First-principles data

[r2SCAN+rVV10] Al2Te3 in Cc: elastic constant (C11) = 61.3 GPa, elastic constant (C12) = 18.2 GPa, elastic constant (C13) = 13.4 GPa, elastic constant (C22) = 52.9 GPa, elastic constant (C23) = 12.2 GPa, elastic constant (C33) = 75.0 GPa
[DFT-r2SCAN] La2Zn3Si6 in Cmcm: interband ε2 (0.5 eV) = 21, interband ε2 (0.75 eV) = 17, interband ε2 (1 eV) = 17, interband ε2 (1.25 eV) = 17, interband ε2 (1.5 eV) = 22, interband ε2 (2 eV) = 26
[r2SCAN+rVV10] MoMnRu6 in P-6m2: largest atomic moment = 3.22 μB, magnetisation = 0.14 T, size of the spin polarisation at Fermi level = 5 %, lead of parallel spins over the best other order = 15 meV per magnetic atom
[DFT-HSE06] Al2GeSe in Pmmm: calculated band gap = 0.00 eV
[ensemble Monte Carlo (on r2SCAN's valleys corrected by HSE06)] Ca2MgTe3 in R-3m (remark: still rising where the simulation ends): maximum drift velocity of electrons = 1.06 10⁷ cm/s
[DFT-r2SCAN] Co5Si3 in P63/mcm: colour CIELAB (L*) = 74, colour CIELAB (a*) = 1, colour CIELAB (b*) = 5, colour CIELAB (C*) = 5
[DFT-r2SCAN] YbPb in P4/mmm: bulk modulus = 46 GPa
[r2SCAN with hybrid band edges] a-Sc0.8Ba0.2O1.4 on a GaN substrate (remark: a learned potential made the glass; this method failed a lab check: barrier for electrons): electron barrier = 1.81 eV
[DFT-r2SCAN] Np3Se4 in I-43d: formation energy = -1.90 eV/atom
[r2SCAN+rVV10 with HSE06 band edges] Al3Sc(111)/MgTiO3(10−14) interface: electron barrier = 0.84 eV
[DFT-r2SCAN] URuB4 in Cmmm: mean Bader charge (U) = 1.73 e, mean Bader charge (Ru) = 0.03 e, mean Bader charge (B) = -0.44 e
[DFT (LDA)] WSiC2 in R3m, neutral carbon vacancy defect (4-fold site), 28-atom cell: density of states within about 0.4 eV of the Fermi level = 0.403 states/eV per atom
[r2SCAN+rVV10] Cu3TaTe3Se in R3m: calculated least direct gap with spin-orbit coupling = 1.76 eV
[DFT-r2SCAN] Sr2Au7Ga12 in P-3: calculated band gap with spin-orbit coupling = 0.00 eV
[r2SCAN+SOC] Ag2W2O7 in P-1: undoped Seebeck coefficient (best conducting, 900 K) = -886 μV/K, undoped Seebeck coefficient (second, 900 K) = 282 μV/K, undoped Seebeck coefficient (third, 900 K) = -136 μV/K
[DFT-r2SCAN] SrCo12B6 in R-3m: field gradient Vzz (Sr) = 1.09 ×10²¹ V/m², field gradient's asymmetry (Sr) = 0.00, quadrupole coupling size (Sr) = 8.06 MHz, highest NQR line (Sr) = 1.34 MHz, field gradient Vzz (B) = 0.69 ×10²¹ V/m², field gradient's asymmetry (B) = 0.52